According to DFT-r2SCAN, ZrO [Fm-3m, #225] (on the lattice of ZrC) has an avg. NN distance rNN of 2.356 Å and an average O-site bond length (6 nearest neighbors) of 2.356 Å.